Calculated properties

At the r²SCAN level, Y2Co15Cu2 (R-3m) shows a net magnetic moment of 25.36 μB per formula unit. At the r²SCAN level, DyLuNi3P3O (P4/nmm) (remark: 4f moments left out) shows a net moment of 0.00 μB/formula unit. At the r2SCAN+U level, Fr2NaFeF6 (Fm-3m) shows a magnetic moment of 0.00 μB per formula unit. At the r²SCAN level, Ta2NbIr (Fm-3m) shows a total magnetic moment of 0.00 μB per formula unit. At the r2SCAN+rVV10 level, PtW7F48 (Pm) (remark: the magnetic order is undecided) shows a net magnetic moment per f.u. of 2.00 μ_B. At the BEEF-vdW level, Eu3S4 (I-43d) shows a total magnetic moment of 19.00 μB per formula unit. According to r2SCAN+rVV10, La3TeS2 (P-3m1) has a net magnetic moment per f.u. of 0.00 μ_B. According to r2SCANh, Mg2HgP2 (R-3m) has a total magnetic moment of 0.00 μB/formula unit. At the r²SCAN level, B4CO4 (I-4) shows a magnetic moment per formula unit of 0.00 μB. At the r²SCAN level, WOF4 (I4) shows a total spin moment of 0.00 μB per formula unit. According to r2SCAN+rVV10, BaNi2Si2 (Cmcm) has a total spin moment per formula unit of 0.00 μB. At the PBE level, L11 CoPt shows a net magnetic moment per f.u. of 2.14 μ_B.